r2SCAN meta-GGA run on SrAg2SnO4 (space group C2/m) finished: volume of the unit cell (Z = 2) = 265.3 Å³
r2SCAN0 run on LiAc3MnO6 (space group R-3c) finished: volume of the unit cell (hexagonal axes) = 937.9 Å³, number of atoms in the cell = 66
DFT (PBEsol) run on Sc2InO (space group R-3m) finished: volume of the unit cell (hexagonal axes) = 196.1 Å³, number of formula units Z = 3
PBE+D3(BJ) run on MoSSe (space group P3m1) finished: volume of the unit cell = 221.8 Å³, number of atoms in the cell = 12
MACE-MPA-0 (machine-learned potential) run on GeSi3O8 (space group R3m) finished: volume of the unit cell (hexagonal axes) = 656.2 Å³, number of formula units Z = 3
r2SCAN meta-GGA run on CePtAl5 (space group P4/mmm) finished: volume of the unit cell = 131.2 Å³, number of atoms in the cell = 7, volume per atom = 18.75 Å³
r2SCAN meta-GGA run on YbPd5 (space group P6/mmm) finished: volume of the unit cell = 105.7 Å³, number of formula units Z = 1
r2SCAN meta-GGA run on Hf3Re (space group Immm) finished: volume of the unit cell (Z = 2) = 159.3 Å³
HISS run on BaAu2BP (space group I4mm) finished: volume of the unit cell = 229.2 Å³, number of formula units Z = 2
r2SCAN meta-GGA run on BaYSnS (space group Cmcm) finished: volume of the unit cell = 479.2 Å³, number of formula units Z = 4
SevenNet-l3i5 (machine-learned potential) run on ordered CaZr0.5Ti0.5O3 (space group Fm-3m) finished: volume of the unit cell = 521.2 Å³, number of atoms in the cell = 40
DFT-LDA run on PbSn2S3 (space group P-3m1) finished: volume of the unit cell (Z = 1) = 142.2 Å³
r2SCAN meta-GGA run on Sr3LaWN5 (space group P21/m) finished: volume of the unit cell (Z = 2) = 381.8 Å³
r2SCAN+rVV10 run on Ca2ZnSb2 (space group Pm) finished: volume of the unit cell = 1227 Å³, number of formula units Z = 9, volume per atom = 27.27 Å³
HSEsol run on LiGaSeS (space group I212121) finished: volume of the unit cell (Z = 4) = 336.5 Å³
r2SCAN+rVV10 run on Ba5P5Br3 (space group C2/m) finished: volume of the unit cell = 1695 Å³, number of atoms in the cell = 52, volume per atom = 32.60 Å³